Q: What does r²SCAN give for Y5BS4 (space group #87)?
A: The states at the Fermi level per eV per atom of its element (Y 4d) is 0.43, the states at the Fermi level per eV per atom of its element (B 2p) is 0.18 and the states at the Fermi level per eV per atom of its element (S 3p) is 0.052.

Task: estimate the r²SCAN result for SrIn6Sn5 (space group #71).
Answer: states at the Fermi level per eV per atom of its element (Sr 4d) 0.44, states at the Fermi level per eV per atom of its element (In 5s) 0.11, states at the Fermi level per eV per atom of its element (In 5p) 0.34, states at the Fermi level per eV per atom of its element (Sn 5s) 0.097 and states at the Fermi level per eV per atom of its element (Sn 5p) 0.46

Q: What does r²SCAN give for PdCuAl (space group #63)?
A: The states at the Fermi level per eV per atom of its element (Pd 4d) is 0.12, the states at the Fermi level per eV per atom of its element (Cu 3d) is 0.077 and the states at the Fermi level per eV per atom of its element (Al 3p) is 0.27.

Q: What does r²SCAN give for VFe4 (space group #84)?
A: The states at the Fermi level per eV per atom of its element (V 3d) is 0.36 and the states at the Fermi level per eV per atom of its element (Fe 3d) is 0.28.

Task: estimate the r²SCAN result for CaNiAl4 (space group #51).
Answer: states at the Fermi level per eV per atom of its element (Ca 3d) 0.24, states at the Fermi level per eV per atom of its element (Ni 3d) 0.24 and states at the Fermi level per eV per atom of its element (Al 3p) 0.13

Task: estimate the r2SCAN+rVV10 result for Sr6Sb2N (space group #14).
Answer: states at the Fermi level per eV per atom of its element (Sr 4d) 0.53, states at the Fermi level per eV per atom of its element (Sb 5s) 0.030, states at the Fermi level per eV per atom of its element (Sb 5p) 0.069 and states at the Fermi level per eV per atom of its element (N 2p) 0.099

Task: estimate the r²SCAN result for Sr2In3Ge (space group Pmm2).
Answer: states at the Fermi level per eV per atom of its element (Sr 4d) 0.44, states at the Fermi level per eV per atom of its element (In 5s) 0.019, states at the Fermi level per eV per atom of its element (In 5p) 0.30, states at the Fermi level per eV per atom of its element (Ge 4s) 0.040 and states at the Fermi level per eV per atom of its element (Ge 4p) 0.21

Task: estimate the r²SCAN result for LiCrAsO (space group #51).
Answer: states at the Fermi level per eV per atom of its element (Cr 3d) 0.23, states at the Fermi level per eV per atom of its element (As 4s) 0.003, states at the Fermi level per eV per atom of its element (As 4p) 0.079 and states at the Fermi level per eV per atom of its element (O 2p) 0.073

Q: What does r²SCAN give for Am5Ru2O12 (space group #12)?
A: The states at the Fermi level per eV per atom of its element (Am 6d) is 0.042, the states at the Fermi level per eV per atom of its element (Am 5f) is 1.31, the states at the Fermi level per eV per atom of its element (Ru 4d) is 0.57 and the states at the Fermi level per eV per atom of its element (O 2p) is 0.15.

Task: estimate the r²SCAN result for CaCu2Al4 (space group Pnma).
Answer: states at the Fermi level per eV per atom of its element (Ca 3d) 0.38, states at the Fermi level per eV per atom of its element (Cu 3d) 0.072 and states at the Fermi level per eV per atom of its element (Al 3p) 0.32

Task: estimate the r²SCAN result for TaAl (space group #11).
Answer: states at the Fermi level per eV per atom of its element (Ta 5d) 0.67 and states at the Fermi level per eV per atom of its element (Al 3p) 0.16

Q: What does r²SCAN give for Sr3Cu2Au4 (space group #12)?
A: The states at the Fermi level per eV per atom of its element (Sr 4d) is 0.37, the states at the Fermi level per eV per atom of its element (Cu 3d) is 0.066 and the states at the Fermi level per eV per atom of its element (Au 5d) is 0.046.

Q: What does r²SCAN give for MgPdIn4 (space group #63)?
A: The states at the Fermi level per eV per atom of its element (Pd 4d) is 0.099, the states at the Fermi level per eV per atom of its element (In 5s) is 0.070 and the states at the Fermi level per eV per atom of its element (In 5p) is 0.25.

Q: What does r²SCAN give for Sr2Pt3Al5 (space group #72)?
A: The states at the Fermi level per eV per atom of its element (Sr 4d) is 0.42, the states at the Fermi level per eV per atom of its element (Pt 5d) is 0.20 and the states at the Fermi level per eV per atom of its element (Al 3p) is 0.37.

Q: What does r²SCAN give for La4Rh2Ag (space group #9)?
A: The states at the Fermi level per eV per atom of its element (La 5d) is 0.98, the states at the Fermi level per eV per atom of its element (La 4f) is 0.095, the states at the Fermi level per eV per atom of its element (Rh 4d) is 0.25 and the states at the Fermi level per eV per atom of its element (Ag 4d) is 0.044.

Q: What does r²SCAN give for HfCu (space group P4/nmm)?
A: The states at the Fermi level per eV per atom of its element (Hf 5d) is 0.69 and the states at the Fermi level per eV per atom of its element (Cu 3d) is 0.054.

Task: estimate the r²SCAN result for Y6As2TeS3 (space group #12).
Answer: states at the Fermi level per eV per atom of its element (Y 4d) 0.52, states at the Fermi level per eV per atom of its element (As 4s) 0.003, states at the Fermi level per eV per atom of its element (As 4p) 0.083, states at the Fermi level per eV per atom of its element (Te 5s) 0.003, states at the Fermi level per eV per atom of its element (Te 5p) 0.073 and states at the Fermi level per eV per atom of its element (S 3p) 0.048

Task: estimate the r²SCAN result for Hf4Ge2CN (space group P-3m1).
Answer: states at the Fermi level per eV per atom of its element (Hf 5d) 0.48, states at the Fermi level per eV per atom of its element (Ge 4s) 0.027, states at the Fermi level per eV per atom of its element (Ge 4p) 0.30, states at the Fermi level per eV per atom of its element (C 2p) 0.062 and states at the Fermi level per eV per atom of its element (N 2p) 0.073

Q: What does r²SCAN give for CaZn4Al2 (space group I4/mmm)?
A: The states at the Fermi level per eV per atom of its element (Ca 3d) is 0.40, the states at the Fermi level per eV per atom of its element (Zn 3d) is 0.013 and the states at the Fermi level per eV per atom of its element (Al 3p) is 0.26.

Q: What does r²SCAN give for LaSbO (space group #139)?
A: The states at the Fermi level per eV per atom of its element (La 5d) is 0.078, the states at the Fermi level per eV per atom of its element (La 4f) is 0.056, the states at the Fermi level per eV per atom of its element (Sb 5s) is 0.035, the states at the Fermi level per eV per atom of its element (Sb 5p) is 0.41 and the states at the Fermi level per eV per atom of its element (O 2p) is 0.016.

Task: estimate the r²SCAN result for Mg2CuAu4Sn (space group #166).
Answer: states at the Fermi level per eV per atom of its element (Cu 3d) 0.098, states at the Fermi level per eV per atom of its element (Au 5d) 0.058, states at the Fermi level per eV per atom of its element (Sn 5s) 0.079 and states at the Fermi level per eV per atom of its element (Sn 5p) 0.44

Q: What does r2SCAN+rVV10 give for Ca2InBi4 (space group #139)?
A: The states at the Fermi level per eV per atom of its element (Ca 3d) is 0.20, the states at the Fermi level per eV per atom of its element (In 5s) is 0.18, the states at the Fermi level per eV per atom of its element (In 5p) is 0.16, the states at the Fermi level per eV per atom of its element (Bi 6s) is 0.028 and the states at the Fermi level per eV per atom of its element (Bi 6p) is 0.45.

Task: estimate the r²SCAN result for SrAgSn3 (space group Cmcm).
Answer: states at the Fermi level per eV per atom of its element (Sr 4d) 0.18, states at the Fermi level per eV per atom of its element (Ag 4d) 0.050, states at the Fermi level per eV per atom of its element (Sn 5s) 0.070 and states at the Fermi level per eV per atom of its element (Sn 5p) 0.31

Task: estimate the r²SCAN result for KRh2As2 (space group #139).
Answer: states at the Fermi level per eV per atom of its element (Rh 4d) 0.34, states at the Fermi level per eV per atom of its element (As 4s) 0.006 and states at the Fermi level per eV per atom of its element (As 4p) 0.32

Q: What does r²SCAN give for Na3U2HfN6 (space group #12)?
A: The states at the Fermi level per eV per atom of its element (U 6d) is 0.002, the states at the Fermi level per eV per atom of its element (U 5f) is 0.70, the states at the Fermi level per eV per atom of its element (Hf 5d) is 0.016 and the states at the Fermi level per eV per atom of its element (N 2p) is 0.007.

Task: estimate the r²SCAN result for Ba3Ag4Au4 (space group #71).
Answer: states at the Fermi level per eV per atom of its element (Ba 5d) 0.45, states at the Fermi level per eV per atom of its element (Ag 4d) 0.030 and states at the Fermi level per eV per atom of its element (Au 5d) 0.041

Q: What does r²SCAN give for YZrIn2 (space group #47)?
A: The states at the Fermi level per eV per atom of its element (Y 4d) is 0.60, the states at the Fermi level per eV per atom of its element (Zr 4d) is 0.97, the states at the Fermi level per eV per atom of its element (In 5s) is 0.034 and the states at the Fermi level per eV per atom of its element (In 5p) is 0.20.

Q: What does r2SCAN+rVV10 give for AgCuCdSnSe4 (space group #82)?
A: The states at the Fermi level per eV per atom of its element (Ag 4d) is 0.002, the states at the Fermi level per eV per atom of its element (Cu 3d) is 0.006, the states at the Fermi level per eV per atom of its element (Cd 4d) is 0.00, the states at the Fermi level per eV per atom of its element (Sn 5s) is 0.00, the states at the Fermi level per eV per atom of its element (Sn 5p) is 0.00 and the states at the Fermi level per eV per atom of its element (Se 4p) is 0.003.

Task: estimate the r2SCAN+rVV10 result for FrPdPo (space group C2/m).
Answer: states at the Fermi level per eV per atom of its element (Pd 4d) 0.40 and states at the Fermi level per eV per atom of its element (Po 6p) 0.54

Q: What does r2SCAN+rVV10 give for Y2PTe (space group #160)?
A: The states at the Fermi level per eV per atom of its element (Y 4d) is 0.84, the states at the Fermi level per eV per atom of its element (P 3p) is 0.061, the states at the Fermi level per eV per atom of its element (Te 5s) is 0.004 and the states at the Fermi level per eV per atom of its element (Te 5p) is 0.054.

Q: What does r²SCAN give for L12 ZrRh3 (space group Pm-3m)?
A: The states at the Fermi level per eV per atom of its element (Zr 4d) is 0.65 and the states at the Fermi level per eV per atom of its element (Rh 4d) is 0.65.

Q: What does r²SCAN give for YZr3Rh4 (space group #166)?
A: The states at the Fermi level per eV per atom of its element (Y 4d) is 0.36, the states at the Fermi level per eV per atom of its element (Zr 4d) is 0.46 and the states at the Fermi level per eV per atom of its element (Rh 4d) is 0.27.